Simulation summary

Cr(110) on SrO-ended SrTiO3(001) (cubic perovskite structure)
functional: r²SCAN+rVV10
remark: this method failed a lab check: a work of adhesion's change between two substrates
work of separation: 1.01 J/m²
work of adhesion (at most twice the metal's surface energy): 1.01 J/m²
contact angle: 133 degrees

Rh9Ir2Cu (P4/mmm)
functional: DFT-r2SCAN
calculated band gap: 0.00 eV

Rb2TlCaBr5 (P4/mmm, tetragonal)
functional: DFT-HSE06
calculated band gap: 4.20 eV

FeAlTiO5 (Cmc2_1, orthorhombic)
functional: r²SCAN+U
vibrational free energy (50 K): 77 meV/atom
vibrational free energy (100 K): 76 meV/atom
vibrational free energy (200 K): 70 meV/atom
vibrational free energy (298 K): 58 meV/atom
vibrational free energy (600 K): -15 meV/atom
vibrational free energy (1000 K): -164 meV/atom

Zn2BeO3 (Imm2, orthorhombic), O vacancy (VO), on the 2b lattice site at 0, 0.5, 0.3
functional: r²SCAN with HSE06 band edges
remark: further charges may be stable
transition level above valence band (+2/+1): 2.04 eV
transition level below conduction band (+2/+1): 1.53 eV
transition level above valence band (+1/0): 2.14 eV
transition level below conduction band (+1/0): 1.43 eV

MnPd2Cu (P4/mmm, tetragonal)
functional: DFT-r2SCAN
states at the Fermi level per eV per atom of its element (Mn 3d): 0.18
states at the Fermi level per eV per atom of its element (Pd 4d): 0.13
states at the Fermi level per eV per atom of its element (Cu 3d): 0.085

Mg14NiAlO16 (Pmmm, orthorhombic)
functional: r²SCAN+U shifted to the HSE06 gap
refractive index at long wavelengths: 1.73
electronic permittivity: 3.00
refractive index at 589 nm: 1.75
birefringence at long wavelengths: 0.024
birefringence at 589 nm: 0.030
onset of direct absorption at 1 per μm: 4.84 eV

CsRbV2As4 (F-43m, cubic)
functional: HSE12s
calculated band gap: 0.00 eV

TaCuAu2 (P4/mmm, tetragonal)
functional: DFT-r2SCAN
formation energy: -0.06 eV per atom

Y8ZrN6 (R-3)
functional: r²SCAN+rVV10
net magnetic moment: 0.00 μB per atom

Ca2ZnWO6 (C2/m)
functional: DFT-HSE06
calculated band gap: 4.53 eV

Tl6TeO12 (R-3, rhombohedral)
functional: r²SCAN+rVV10
bulk modulus: 144 GPa